monoclinic Ca3PI3 in #11 was studied in r2SCAN+rVV10, where its nearest neighbours (Ca–P) equals 2.82 Å and its nearest neighbours (Ca–I) equals 3.10 Å.